First-principles data

Calculations on AuF9Ni2Rb3 in P4/mmm, no. 123 with r2SCAN+U yield a density of 5.43 g cm⁻³ and an energy relative to competing phases of 61 meV/atom.
Calculations on Ba2CrCsTe4 in C2221, no. 20 with r²SCAN yield a density of 5.00 g cm⁻³, an energy relative to competing phases of 164 meV/atom and an energy of cohesion of 3.46 eV atom⁻¹.